ordered Mg0.25Cd0.75O (Pmmm), vacancy on the Mg sublattice | r²SCAN with HSE06 band edges (remark: further charges may be stable) | (2+/2-) transition level above the valence band 0.08 eV | (2+/2-) transition level below the conduction band 1.20 eV
TiAl(101) on TiSi-ended Ti5Si3(10−11) (Mn5Si3 structure) | r²SCAN+rVV10 | work of separation (WoS) 3.13 J/m² | adhesion energy W_ad (capped at twice the metal's surface energy) 3.13 J/m² | Young's contact angle 58 deg | interfacial spacing d 1.80 Å
kesterite-type Cu2MgSnSe4 | DFT (r2SCAN) | effective mass of electrons 0.09 m_0
HfTiAl2 (P4/mmm) | DFT (PBEsol) | c13 88.85 GPa | c33 171.6 GPa | c44 112.0 GPa | polarization-averaged intraband plasma energy 5.055 eV | intraband plasma frequency ω_p (E ∥ ab) 5.212 eV | free-carrier plasma energy in the c direction 4.726 eV
CaTa2Al4 (I4/mmm) | DFT (r2SCAN) | average interband dielectric loss factor ε″ over the 800–2500 nm band 33
amorphous Si90Ca10 oxide | r²SCAN+rVV10 (remark: a learned potential made the glass; the cells have voids) | ρ 2.32 g cm⁻³
Al2O3 (01-12) [R-3c] on CuInS2 (101) [I-42d] | r²SCAN+rVV10 with HSE06 band edges | valence band step from CuInS2 to Al2O3 -3.21 eV | conduction band step from CuInS2 to Al2O3 3.80 eV
CaLa2N (R-3m) | r²SCAN+rVV10 | E_form -0.8 eV atom⁻¹
Mg4Sc5Au (P4/mmm), neutral Sc vacancy (site 1 of 3), 40-atom cell, from the pure elements | BLYP (remark: doubtful: it includes the strain energy of another functional's geometry) | defect formation energy 1.0 eV
Na3Mn2ZrSe6 (C2/m) | hybrid DFT (HSE06) | theoretical E_g (one spin channel) 2.10 eV
CsAm2Cl8 (C2/m) | r²SCAN+rVV10 | centroid of the occupied Cl 3p PDOS (E_F = 0) -2.04 eV
columbite-type MgV2O6, vacancy on the O sublattice, site 8d at 0.08 0.12 0.6, in the growth that favours it most | r²SCAN with HSE06 band edges (remark: further charges may be stable) | defect formation energy ΔH_D,q (q = +2, E_F = E_V) -3.05 eV | defect formation energy ΔH_D,q (q = +1, E_F = E_V) -0.48 eV
KScTe2 (R-3m), on the lattice of RbScTe2 | PET-OMat-S (machine-learned potential) | G_Hill 15.52 GPa | Young's modulus (Voigt–Reuss–Hill average) 38.07 GPa | c11 49.26 GPa | c12 11.77 GPa | c13 10.97 GPa | c33 43.20 GPa
MnTiO3 (Cmcm), at 300 K | r²SCAN+U | cutoff frequency for 50% of the phonon heat transport in 100 nm grains 75 cm-1 | cutoff frequency for 90% of the phonon heat transport in 100 nm grains 476 cm-1
amorphous Ga14Se64Te22 | r²SCAN+rVV10 (remark: a learned potential made the glass) | harmonic vibrational heat capacity per unit mass at 100 K 0.208 J/(g K) | harmonic vibrational heat capacity per unit mass at 150 K 0.242 J/(g K) | harmonic vibrational heat capacity per unit mass at 200 K 0.257 J/(g K) | harmonic vibrational heat capacity per unit mass at 250 K 0.266 J/(g K) | harmonic vibrational heat capacity per unit mass at 300 K 0.270 J/(g K) | harmonic vibrational heat capacity per unit mass at 400 K 0.275 J/(g K)
CaLaAgTe3 (P2_1/m), vacancy on the La sublattice, in the growth that favours it most | r²SCAN+rVV10 with HSE06 band edges (remark: further charges may be stable) | defect formation energy ΔH_D,q (q = +1, E_F = E_V) 2.60 eV | defect formation energy ΔH_D,q (q = -1, E_F = E_V) 3.31 eV | defect formation energy ΔH_D,q (q = -3, E_F = E_V) 3.93 eV